Calculated properties

r²SCAN predicts that monoclinic Ba₃Si₄P₆ [P2₁/m] has an isochoric heat capacity (50 K) of 82 J/(mol K), an isochoric heat capacity (100 K) of 159 J/(mol K), an isochoric heat capacity (200 K) of 246 J/(mol K), an isochoric heat capacity (298 K) of 282 J/(mol K), an isochoric heat capacity (600 K) of 312 J/(mol K) and an isochoric heat capacity (1000 K) of 320 J/(mol K).